Computed values

crystal  space group  method  result
CuPtSe3  No. 12  r²SCAN  interband imaginary permittivity ε″ at 3 eV 14; interband imaginary permittivity ε″ at 5 eV 4.5
Sc3S4  No. 139  r²SCAN  interband imaginary permittivity ε″ at 0.5 eV 1.7; interband imaginary permittivity ε″ at 0.75 eV 0.47; interband imaginary permittivity ε″ at 1 eV 0.31; interband imaginary permittivity ε″ at 1.25 eV 0.57; interband imaginary permittivity ε″ at 1.5 eV 1.6; interband imaginary permittivity ε″ at 2 eV 0.66
TaNb2W  No. 10  r²SCAN  interband imaginary permittivity ε″ at 3 eV 19; interband imaginary permittivity ε″ at 5 eV 21
Y3Cu4Ge4  Immm  r²SCAN  interband imaginary permittivity ε″ at 0.5 eV 35; interband imaginary permittivity ε″ at 0.75 eV 20; interband imaginary permittivity ε″ at 1 eV 13; interband imaginary permittivity ε″ at 1.25 eV 14; interband imaginary permittivity ε″ at 1.5 eV 17; interband imaginary permittivity ε″ at 2 eV 18
LaRhCuZn  No. 160  r²SCAN  interband imaginary permittivity ε″ at 0.5 eV 86; interband imaginary permittivity ε″ at 0.75 eV 54; interband imaginary permittivity ε″ at 1 eV 29; interband imaginary permittivity ε″ at 1.25 eV 22; interband imaginary permittivity ε″ at 1.5 eV 22; interband imaginary permittivity ε″ at 2 eV 20
Au4GaSn  No. 12  r²SCAN  interband imaginary permittivity ε″ at 0.5 eV 92; interband imaginary permittivity ε″ at 0.75 eV 57; interband imaginary permittivity ε″ at 1 eV 32; interband imaginary permittivity ε″ at 1.25 eV 28; interband imaginary permittivity ε″ at 1.5 eV 27; interband imaginary permittivity ε″ at 2 eV 17
SrNiO3  No. 221  r2SCAN+U  interband imaginary permittivity ε″ at 0.5 eV 28; interband imaginary permittivity ε″ at 0.75 eV 14; interband imaginary permittivity ε″ at 1 eV 13; interband imaginary permittivity ε″ at 1.25 eV 10; interband imaginary permittivity ε″ at 1.5 eV 7.0; interband imaginary permittivity ε″ at 2 eV 4.4
Ca5LaS6  No. 12  r²SCAN  interband imaginary permittivity ε″ at 3 eV 0.11; interband imaginary permittivity ε″ at 5 eV 4.2
Ca4HfTa3N8  R-3m  r²SCAN  interband imaginary permittivity ε″ at 0.5 eV 13; interband imaginary permittivity ε″ at 0.75 eV 3.9; interband imaginary permittivity ε″ at 1 eV 1.7; interband imaginary permittivity ε″ at 1.25 eV 1.1; interband imaginary permittivity ε″ at 1.5 eV 0.76; interband imaginary permittivity ε″ at 2 eV 3.2
La3IrZn  Fmmm  r²SCAN  interband imaginary permittivity ε″ at 0.5 eV 77; interband imaginary permittivity ε″ at 0.75 eV 64; interband imaginary permittivity ε″ at 1 eV 46; interband imaginary permittivity ε″ at 1.25 eV 35; interband imaginary permittivity ε″ at 1.5 eV 33; interband imaginary permittivity ε″ at 2 eV 21
Pd4Si  No. 43  r²SCAN  interband imaginary permittivity ε″ at 0.5 eV 50; interband imaginary permittivity ε″ at 0.75 eV 23; interband imaginary permittivity ε″ at 1 eV 25; interband imaginary permittivity ε″ at 1.25 eV 25; interband imaginary permittivity ε″ at 1.5 eV 24; interband imaginary permittivity ε″ at 2 eV 18
Nb2NiTe2Se4  No. 12  r2SCAN+rVV10  interband imaginary permittivity ε″ at 3 eV 11; interband imaginary permittivity ε″ at 5 eV 8.9
Mg3NiGa3  C2/m  r²SCAN  interband imaginary permittivity ε″ at 0.5 eV 73; interband imaginary permittivity ε″ at 0.75 eV 35; interband imaginary permittivity ε″ at 1 eV 29; interband imaginary permittivity ε″ at 1.25 eV 28; interband imaginary permittivity ε″ at 1.5 eV 21; interband imaginary permittivity ε″ at 2 eV 16
Y2MgPd5Zn2  No. 127  r²SCAN  interband imaginary permittivity ε″ at 0.5 eV 71; interband imaginary permittivity ε″ at 0.75 eV 53; interband imaginary permittivity ε″ at 1 eV 40; interband imaginary permittivity ε″ at 1.25 eV 31; interband imaginary permittivity ε″ at 1.5 eV 24; interband imaginary permittivity ε″ at 2 eV 13
Nb4BTe5  No. 12  r²SCAN  interband imaginary permittivity ε″ at 3 eV 15; interband imaginary permittivity ε″ at 5 eV 9.4
Nb3In  No. 123  r²SCAN  interband imaginary permittivity ε″ at 0.5 eV 54; interband imaginary permittivity ε″ at 0.75 eV 49; interband imaginary permittivity ε″ at 1 eV 46; interband imaginary permittivity ε″ at 1.25 eV 43; interband imaginary permittivity ε″ at 1.5 eV 35; interband imaginary permittivity ε″ at 2 eV 30
Cu5ZnP  No. 123  r²SCAN  interband imaginary permittivity ε″ at 0.5 eV 39; interband imaginary permittivity ε″ at 0.75 eV 37; interband imaginary permittivity ε″ at 1 eV 25; interband imaginary permittivity ε″ at 1.25 eV 20; interband imaginary permittivity ε″ at 1.5 eV 18; interband imaginary permittivity ε″ at 2 eV 9.7
La2Mo2Si2C  No. 12  r²SCAN  interband imaginary permittivity ε″ at 3 eV 15; interband imaginary permittivity ε″ at 5 eV 9.6
SrPtAuSn2  No. 129  r²SCAN  interband imaginary permittivity ε″ at 0.5 eV 48; interband imaginary permittivity ε″ at 0.75 eV 32; interband imaginary permittivity ε″ at 1 eV 22; interband imaginary permittivity ε″ at 1.25 eV 20; interband imaginary permittivity ε″ at 1.5 eV 20; interband imaginary permittivity ε″ at 2 eV 16
Sc8N5  R-3m  r²SCAN  interband imaginary permittivity ε″ at 3 eV 3.7; interband imaginary permittivity ε″ at 5 eV 6.2
SrRuIrGe2  No. 119  r²SCAN  interband imaginary permittivity ε″ at 0.5 eV 19; interband imaginary permittivity ε″ at 0.75 eV 10; interband imaginary permittivity ε″ at 1 eV 12; interband imaginary permittivity ε″ at 1.25 eV 16; interband imaginary permittivity ε″ at 1.5 eV 17; interband imaginary permittivity ε″ at 2 eV 15
Zn7GaAl4  P-3m1  r²SCAN  interband imaginary permittivity ε″ at 0.5 eV 112; interband imaginary permittivity ε″ at 0.75 eV 125; interband imaginary permittivity ε″ at 1 eV 57; interband imaginary permittivity ε″ at 1.25 eV 32; interband imaginary permittivity ε″ at 1.5 eV 25; interband imaginary permittivity ε″ at 2 eV 27
Mg6RuGa2  No. 189  r²SCAN  interband imaginary permittivity ε″ at 3 eV 17; interband imaginary permittivity ε″ at 5 eV 2.8
Ca2Ag3Al2  No. 12  r²SCAN  interband imaginary permittivity ε″ at 3 eV 5.7; interband imaginary permittivity ε″ at 5 eV 4.5